Calculated properties

Q: What does r²SCAN give for BaCaTiO4 in P21/c?
A: The unit cell volume (Z = 4) is 449.4 Å³.

Q: What does SevenNet-l3i5 (machine-learned potential) give for tantalum niobium nitride (TaNbN₂) in #44?
A: The cell volume is 88.00 Å³ and the number of formula units Z is 2.